{"formula": "niobium hemicarbide", "sg": "P-3m1", "case": "+3.6% shear deformation between [1-100] and [11-20]", "xc": "r2SCAN", "mean distance to the nearest neighbour [Å]": 2.173, "shortest distance from Nb to its first shell of neighbours [Å]": 2.173, "longest distance from Nb to its first shell of neighbours [Å]": 2.223}
{"formula": "Rb2Ca2SbBi", "sg": "P4mm", "case": "cell parameters taken from K2Ca2SbBi", "xc": "r2SCAN", "mean distance to the nearest neighbour [Å]": 3.312, "mean distance from the Rb site to its first shell of neighbours [Å]": 3.637}
{"formula": "Bi2Se2Te(010) surface", "sg": "Immm", "case": "film 8.7 angstroms in thickness", "xc": "HSE06", "mean distance to the nearest neighbour [Å]": 2.896, "distance between the film's outermost nuclei [Å]": 6.386, "shortest distance between two atoms [Å]": 2.790}
{"formula": "Zn2LaSrSi2", "case": "slab model of the (11-20) surface, thickness: approx. 8 Å, indexing: ordered cell, substitution: Y for outermost La", "xc": "PBEsol", "mean distance to the nearest neighbour [Å]": 2.627, "height between the outermost atoms [Å]": 6.455, "distance from a replaced site to the nearest atom of the rest of the film [Å]": 2.940}
{"formula": "Pd3Co", "sg": "P4/nmm", "case": "cell parameters taken from CoNi3", "xc": "PBEsol", "mean distance to the nearest neighbour [Å]": 2.369, "mean distance from the Pd site to its 12 nearest neighbours [Å]": 2.487}
{"formula": "YSiO", "sg": "R-3m", "case": "(11-20) surface, 3.8 Å film", "xc": "r2SCAN", "mean distance to the nearest neighbour [Å]": 2.168, "distance between the film's outermost nuclei [Å]": 1.815, "shortest distance between two atoms [Å]": 2.109}
{"formula": "Nb2ZrBaO8(10-10) surface", "sg": "P-3m1", "case": "film 5.1 angstroms in thickness", "xc": "HSE06", "mean distance to the nearest neighbour [Å]": 1.877, "distance between the film's outermost nuclei [Å]": 6.967, "shortest distance between two atoms [Å]": 1.689}
{"formula": "CuGdF6", "sg": "R-3m", "case": "cell parameters taken from LaCuF6", "xc": "PBEsol", "mean distance to the nearest neighbour [Å]": 1.986, "mean distance from the Gd site to its 12 nearest neighbours [Å]": 2.582}